First-principles data

Sc6Bi4SeS [C2/m] by LDA -> unit cell volume 545.8 Å³, number of formula units Z 2
monoclinic CoGe [P21/c] by r2SCAN -> cell volume V (8 atoms) 98.56 Å³
TaNi2Ga [Fm-3m] by WC -> unit-cell volume (16 atoms) 208.1 Å³
hexagonal Pd3Sn [P-6m2] by LDA -> volume of the conventional unit cell 64.76 Å³, number of atoms in the cell 4
rhombohedral Ir4B [R-3m] by PBEsol -> unit cell volume (hexagonal axes, 30 atoms) 391.1 Å³
monoclinic CO2 [C2/c] by SevenNet-0 (machine-learned potential) -> unit cell volume (24 atoms) 190.3 Å³
Sr2CuS3 [Immm] by r2SCAN -> cell volume 283.5 Å³, number of atoms in the cell 12
monoclinic Ti7O13 [C2/m] by r2SCAN -> cell volume (40 atoms) 445.2 Å³, volume per atom 11.13 Å³